First-principles data

At the r²SCAN, quasi-harmonic to first order level, Li6Nd(BO3)3 (P21/c) shows a r²SCAN orientation-averaged coefficient of linear thermal expansion at room temperature of 15.8 10⁻⁶/K, a mean linear CTE (300–1000 K, r2SCAN) of 18.4 10⁻⁶/K, a r2SCAN-calculated mean Grüneisen constant at room temperature of 1.34 and an isochoric temperature derivative of pressure at room temperature from r2SCAN of 3.54 MPa/K. At the r²SCAN, quasi-harmonic to first order level, BaTb2O4 (Pnma) shows a r²SCAN orientation-averaged coefficient of linear thermal expansion at room temperature of 9.6 10⁻⁶/K, a mean linear CTE (300–1000 K, r2SCAN) of 10.6 10⁻⁶/K, a r2SCAN-calculated mean Grüneisen constant at room temperature of 1.55 and an isochoric temperature derivative of pressure at room temperature from r2SCAN of 3.48 MPa/K. According to r²SCAN, quasi-harmonic to first order, 2H-copper indium oxide has a r²SCAN orientation-averaged coefficient of linear thermal expansion at room temperature of 4.2 10⁻⁶/K, a mean linear CTE (300–1000 K, r2SCAN) of 5.5 10⁻⁶/K, a r2SCAN-calculated mean Grüneisen constant at room temperature of 0.68, an axial thermal expansivity along a at room temperature from r²SCAN of 5.1 10⁻⁶/K, an αb (300 K, r2SCAN) of 5.1 10⁻⁶/K and an αc (300 K, r²SCAN) of 2.4 10⁻⁶/K. At the r²SCAN, quasi-harmonic to first order level, matlockite-type strontium fluorobromide (P4/nmm) shows a r²SCAN orientation-averaged coefficient of linear thermal expansion at room temperature of 23.7 10⁻⁶/K and a r2SCAN-calculated mean Grüneisen constant at room temperature of 1.50.